DFT results

When MgAg5 (Amm2) is calculated with r2SCAN, the reflectance at 450 nm is 83 %, the reflectance at 550 nm is 91 %, the reflectance at 633 nm is 91 % and the reflectance at 650 nm is 91 %.
When a random solid solution of HgTeS (S fraction 0.371) (#216) is calculated with r2SCAN+rVV10, the formation energy is -0.2 eV/atom.
We ran r2SCAN on intermetallic CaMg2La (#225) (remark: without LO-TO splitting) and found that its ω_max(Γ) is 210 cm⁻¹.
When Ni(Ti) in tetragonal STO is calculated with r2SCAN with HSE06 band edges (remark: further charges may be stable; By its imaginary polar vibration the perfect crystal would distort at 0 K, and these numbers are for the undistorted form), the ZPL (e⁻ capture at q = 0) is 1.90 eV, the reorganisation energy λ for electron capture by a centre of charge 0 is 0.94 eV, the mean phonon energy of the q → q − 1 electron-capture transition with q = 0 is 78 meV, the HR factor S, lower limit (e⁻ capture, charge state 0) is 12.1 and the emission maximum assuming radiative electron capture by a center of charge 0 is 0.96 eV.